[r2SCAN] trigonal NaBaVF6 (#149), (0001) plane strained biaxially by -1%: largest spin moment on one atom = 1.857 μB, energy relative to the unstrained cell = 0.912 meV/atom, mean in-plane stress, positive in tension = -0.702 GPa
[rVV10] rhombohedral neptunyl fluoride (NpO2F2) (#166), nanosheet, 1L: largest spin moment on one atom = 0.784 μB
[HSE06] InCuFe2Te4 (I-42m): largest spin moment on one atom = 3.369 μB
[LDA] Sr3MgFe2O9 (P3m1): largest spin moment on one atom = 2.128 μB